BiCdO₃ (space group R3) | r2SCAN | volume of the unit cell (hexagonal axes) 434.4 Å³ | number of atoms in the cell 30 | volume per atom 14.48 Å³
C₂NbSi (space group P4̄m2) | PBE | volume of the unit cell 49.92 Å³ | number of atoms in the cell 4 | volume per atom 12.48 Å³
Ag₃Br₆Rb (space group P1) | r2SCAN+rVV10 | volume of the unit cell (Z = 1) 292.8 Å³
C₂MoTaV (space group R3m) | PET-OMat-S (machine-learned potential) | volume of the unit cell (hexagonal axes) 173.3 Å³ | number of formula units Z 3
Zr2ZnN (space group Cmcm) | r2SCAN | volume of the unit cell (Z = 4) 249.6 Å³
BiCl₂LaSr (space group P3m1) | r2SCAN | volume of the unit cell (5 atoms) 161.1 Å³
Ga₃K (space group I4̄m2) | PBE | volume of the unit cell 602.6 Å³ | number of atoms in the cell 24
Al₆InZn₃ (space group P1) | MACE-MPA-0 (machine-learned potential) | volume of the unit cell (Z = 1) 174.0 Å³
TiSi (space group Cmmm) | r2SCAN | volume of the unit cell (4 atoms) 57.49 Å³ | volume per atom 14.37 Å³
SSc (space group P6̄m2) | r2SCAN | volume of the unit cell (6 atoms) 107.1 Å³ | volume per atom 17.85 Å³
HfNbZrTiO8 (space group Pm) | MACE-MPA-0 (machine-learned potential) | volume of the unit cell (Z = 1) 136.0 Å³ | volume per atom 11.33 Å³
Mg2PtAg (space group Pmmm) | r2SCAN | volume of the unit cell (4 atoms) 66.93 Å³
Br₃Cl₃Cs₂Pb₂ (space group Amm2) | PET-MAD-S 1.6 (machine-learned potential) | volume of the unit cell 755.4 Å³ | number of formula units Z 2
LaPb₂Pd (space group P4/mmm) | LDA | volume of the unit cell (4 atoms) 97.41 Å³
C₃Ti₂V₂ (space group R3̄m) | HSE06 | volume of the unit cell (hexagonal axes) 219.1 Å³ | number of atoms in the cell 21
KH (space group Fm-3m) | revTPSS | volume of the unit cell (Z = 4) 181.7 Å³
MgO₆Sn₂Zn (space group R3) | PBEsol | volume of the unit cell (hexagonal axes) 341.5 Å³ | number of formula units Z 3 | volume per atom 11.38 Å³
Tl24CaZn7Cl40 (space group I-4m2) | HSEsol | volume of the unit cell 3982 Å³ | number of atoms in the cell 144
Al₃InN₄ (space group Pm) | PET-MAD-S 1.6 (machine-learned potential) | volume of the unit cell 92.80 Å³ | number of formula units Z 1
V6GaSi (space group Pm-3) | PBEsol | volume of the unit cell 103.0 Å³ | number of atoms in the cell 8 | volume per atom 12.87 Å³
Br₂ClNbO (space group C2) | rVV10 | volume of the unit cell (Z = 4) 502.3 Å³
BePbS2 (space group Pmc21) | PET-MAD-S 1.6 (machine-learned potential) | volume of the unit cell 186.8 Å³ | number of formula units Z 2
Fe₂NiPt (space group Pmmm) | EAM (force field) | volume of the unit cell (4 atoms) 47.31 Å³
ScTaO4 (space group P-4m2) | SevenNet-l3i5 (machine-learned potential) | volume of the unit cell 64.64 Å³ | number of atoms in the cell 6